DFT results

Within DFT-PBEsol, a neutral O interstitial in Y3Zn [P4/mmm] (32-atom cell, Y-rich) is found to have a formation energy of -5.9 eV.